Simulation summary

Compound  Space group  Functional  Result
monoclinic HfSe2  C2/m  rVV10  unit cell volume 313.2 Å³; number of atoms in the cell 12; volume per atom 26.10 Å³
tetragonal Sr6MgCd  P4/mmm  r2SCAN  cell volume 364.3 Å³; number of formula units Z 1
tetragonal Rb2TiCl4Br2  I4/mmm  PET-OMat-S+D3(BJ) (machine-learned potential)  cell volume 520.9 Å³; number of formula units Z 2
B2 ZrRu  Pm-3m  WC  unit cell volume (2 atoms) 34.06 Å³; volume per atom 17.03 Å³
D022 TiAl3  I4/mmm  r2SCAN  conventional cell volume 125.2 Å³; number of atoms in the cell 8
tetragonal KAg2PS4  I-42m  PBE  unit cell volume (16 atoms) 375.4 Å³; volume per atom 23.46 Å³
triclinic ordered AuN2Te0.5Se0.5  P1  rev-vdW-DF2  volume of the unit cell 199.5 Å³; number of atoms in the cell 8
trigonal CaInGeH  P3m1  r2SCAN+D3(BJ)  cell volume V (4 atoms) 79.50 Å³; volume per atom 19.88 Å³